Simulation summary

Calculations on Bi3TeS2 (P-3m1) with r2SCAN+rVV10 yield a bulk modulus of 35 GPa.
With r2SCAN meta-GGA, we obtain for WMoCo2P4 (P-6m2) a ħω_p of 4.22 eV, a √⟨v_F²⟩ of 4.40 ×10⁵ m/s, a ρλ of 12.7 ×10⁻¹⁶ Ω m², a minimum plasma energy ħω_p of 4.13 eV, a max. plasma freq. of 4.40 eV and a ρλ product along the best axis of 12.6 ×10⁻¹⁶ Ω m².